Sr7LaTi2V6O24 (space group P4mm) by r2SCAN (remark: the magnetic order is undecided) -> max. atomic moment 0.95 Bohr magnetons, Js 0.00 T, absolute value of the spin polarization at EF 0.00 %, energy of the lowest non-ferromagnetic order relative to the ferromagnetic state -2 meV per magnetic atom
In2SnSe (space group I-42d, #122) by HSE06 -> density 5.35 g/cm^3, energy relative to competing phases 49 meV/atom
InGa2Al3P6 (space group P3m1, #156), v_In^× defect, simulation box of 48 atoms by PBEsol -> highest spin moment of any atom 0.309 Bohr magnetons
CuSe2Cl (space group P21/c, #14), ultrathin sheet, 1-layer by r2SCAN+D3(BJ) -> cleaving energy 0.32 J/m2
RbNiPaTe4 (space group P21/m, #11) by r2SCAN+rVV10 -> Js 0.008 T, P(EF) -31 %
Pt10PbGe (space group Pmmm, #47), fixed Pt10SnPb cell by PBEsol -> density of states N(E) averaged over approximately EF ± 0.4 eV 0.853 states/eV per atom, Hill shear modulus 40.25 GPa, E_Hill 113.4 GPa, νH 0.409, longitudinal wave speed cL in a polycrystal 3.676 km/s, transverse sound velocity vt of the polycrystalline aggregate 1.443 km/s
Ba2AmSbO6 (space group R-3) by r2SCAN -> NV (300 K) 2.7e+20 cm⁻³, energy separation to the next valence band of the same spin 0.00 eV, energy offset to the valence-band maximum of the other spin channel 2.50 eV
orthorhombic Bi2SiO5(100) with a fcc Co(100) overlayer by r2SCAN+rVV10 -> shortest nearest-neighbour distance across the interface 1.99 Å
ordered Pd3In0.75Al0.25 (space group P4/mmm, #123) by r2SCAN -> CIE L* 86, a* coordinate in CIELAB color space -2, CIELAB b* 6, C*ab 7
Ba5Al3F19 (space group I4/m, #87) by r2SCAN -> effective mass of conduction electrons within the a–b plane 0.71 m₀, effective electron mass in the c direction 0.60 m₀
Ca4MgSi2N6 (space group Fddd, #70), C_N defect, 16f site at (0.12, 0.49, 0.12) by r2SCAN with HSE06 band edges (remark: further charges may be stable) -> ZPL energy for electron capture by the 0 charge state 2.35 eV, average vibrational quantum for electron capture by a centre of charge 0 68 meV
Na2TlPmI6 (space group R3, #146) by r2SCAN+rVV10 (remark: 4f levels left out) -> calculated min. direct gap 3.29 eV, calculated E_gap with SO coupling 2.88 eV, calculated spin-orbit-corrected direct band-gap energy 3.02 eV